DFT-r2SCAN predicts that LaZr2Os5Ir in I4mm has a conventional cell volume of 320.6 Å³ and a number of formula units Z of 2.
r2SCANh gives 8H-ZnS a conventional cell volume of 313.3 Å³, a number of atoms in the cell of 16 and a volume per atom of 19.58 Å³.
DFT-PBEsol predicts that Ba2Al3GaSe8 in Pm has a conventional cell volume of 392.2 Å³, a number of atoms in the cell of 14 and a volume per atom of 28.02 Å³.
DFT-PBE gives juangodoyite (Na2CuC2O6) in P21/c, No. 14 a conventional cell volume (Z = 2) of 268.6 Å³ and a volume per atom of 12.21 Å³.
DFT-r2SCAN gives LiSrRhH6 in F-43m, No. 216 a conventional cell volume (Z = 4) of 388.1 Å³.
PET-MAD-S 1.6 (machine-learned potential) predicts that Ga2Se5 in I4/m, No. 87 has a conventional cell volume of 353.5 Å³ and a number of formula units Z of 2.
PET-OMat-S (machine-learned potential) gives CoNiSi4 in P4/nmm, No. 129 a conventional cell volume (12 atoms) of 155.6 Å³.
r2SCAN+D3(BJ) predicts that rock-salt RbH in Fm-3m has a conventional cell volume (Z = 4) of 209.4 Å³ and a volume per atom of 26.18 Å³.
PET-OMAD-S (machine-learned potential) gives LaY4Se5 in R-3m, No. 166 a conventional cell volume (hexagonal axes) of 715.0 Å³ and a number of formula units Z of 3.
HSEsol predicts that Be3P2 in P42/nmc has a conventional cell volume (40 atoms) of 517.6 Å³.
DFT-PBEsol predicts that ZnFeO2 in P4/mmm has a conventional cell volume (4 atoms) of 39.01 Å³ and a volume per atom of 9.752 Å³.
DFT-PBE gives NaBa2MnH6 in Fm-3m, No. 225 a conventional cell volume (40 atoms) of 522.4 Å³.
DFT-PBE predicts that NbOBr2 in C2 has a conventional cell volume (16 atoms) of 438.2 Å³.
DFT-r2SCAN predicts that wurtzite MgSe has a conventional cell volume of 104.8 Å³ and a number of atoms in the cell of 4.
DFT-r2SCAN predicts that Re3Ni4Ir in P-6m2 has a conventional cell volume of 101.8 Å³ and a number of atoms in the cell of 8.
PET-OMat-S (machine-learned potential) predicts that Zn6NSbBi2 in Fm-3m, No. 225 has a conventional cell volume of 847.7 Å³ and a number of atoms in the cell of 40.